Cs<sub>3</sub>LaPu<sub>2</sub>Te<sub>6</sub> [No. 12] / r2SCAN+rVV10 / hull distance 0.0 meV atom⁻¹ / E<sub>coh</sub> 3.98 eV atom⁻¹ / density 5.97 g cm⁻³ / SOC-corrected formation energy -1.545 eV atom⁻¹
Tl<sub>3</sub>In<sub>3</sub>Se<sub>2</sub>S<sub>4</sub> [No. 12] / r2SCAN meta-GGA / magnetic moment 0.00 μ_B/atom
BaMgO<sub>2</sub> [No. 129], electrons as charge carriers / HSE06 + spin-orbit coupling / Seebeck coefficient α for a doping density of 1e+18/cm³ at 300 K -415 uV/K / Seebeck coefficient α for a doping density of 1e+19/cm³ at 300 K -223 uV/K / Seebeck coefficient α for a doping density of 1e+20/cm³ at 300 K -75 uV/K
VRhSn [No. 216] / r2SCAN meta-GGA / shortest Rh–Sn distance 2.60 Å / shortest V–Rh distance 2.60 Å
Ag<sub>2</sub>SiTe<sub>3</sub> [No. 9] / r2SCAN+rVV10 / shortest Si–Te distance 2.48 Å / shortest Ag–Te distance 2.73 Å
Fe3Pt4Ag [P4/mmm] / r2SCAN meta-GGA / shear modulus of elasticity 68.3 GPa / Young's modulus of elasticity 184 GPa / ν 0.35 / density 15.1 g cm⁻³ / bulk modulus −V(∂P/∂V) 199 GPa / universal anisotropy 0.65
(111) CaY<sub>2</sub>Se<sub>2</sub>S<sub>2</sub> surface [No. 10], S-terminated, with CaY<sub>2</sub>Se<sub>2</sub> beneath, from the bulk band edges / r2SCAN+rVV10 / surface ionisation energy 5.44 eV
La<sub>2</sub>RuGa<sub>12</sub> [No. 125] / r2SCAN meta-GGA / La-site V<sub>zz</sub> 3.34 ×10²¹ V/m² / La-site field-gradient asymmetry parameter 0.25 / absolute value of eQV_zz/h at the lanthanum nucleus 16.6 MHz / highest zero-field quadrupole resonance frequency of the La nuclei 3.54 MHz
Rb2Hg2SnTe4 [C2/m], interstitial H, in the growth that favours it most / r2SCAN+rVV10 with HSE06 band edges / charge-state +1 formation energy (E<sub>F</sub> at the VB maximum) 0.93 eV / charge-state -1 formation energy (E<sub>F</sub> at the VB maximum) 2.10 eV
V<sub>2</sub>Si<sub>4</sub>O<sub>11</sub> [No. 2] / r2SCAN+U / single-crystal elastic constant C24 -5.5 GPa / single-crystal elastic constant C25 -1.5 GPa / single-crystal elastic constant C26 2.0 GPa / single-crystal elastic constant C34 -32.5 GPa / single-crystal elastic constant C35 -10.6 GPa / single-crystal elastic constant C36 -15.5 GPa
Ba2MgGa2As4 [C2/m], at 300 K / r2SCAN+rVV10 / median group velocity of heat-carrying phonons along the direction of lowest thermal conductivity 1.4 km s⁻¹ / median phonon lifetime (heat-carrying modes, minimum-κ direction) 7.4 ps
W<sub>2</sub>Ni<sub>3</sub>Si [No. 38] / r2SCAN meta-GGA / magnetic polarization J 0.079 T / Fermi-level spin polarization 19 %
TiNb2Ru3 [P-3m1], (10-10) surface, 11.4 Å film / rev-vdW-DF2 / electron work function 4.20 eV
TlH<sub>3</sub>As<sub>4</sub>O<sub>12</sub> [No. 1] / r2SCAN meta-GGA / shortest H–O distance 0.98 Å / shortest As–O distance 1.65 Å / shortest Tl–O distance 2.86 Å
hexagonal BaBr2 [P-62m], +3% uniaxial strain along [1-100], other dimensions held / DFT (PBEsol) / computed minimum direct band gap 3.640 eV
BaV(PO<sub>4</sub>)<sub>2</sub> [No. 12] / r2SCAN+U / electron effective mass 5.30 m0